Simulation summary

Cu7Te6 (space group P-3m1) by RPBE (remark: on (10−12)) -> potential of zero charge (RPBE) 0.04 V, areal double-layer capacitance Cdl from DFT-RPBE 13.1 μF/cm²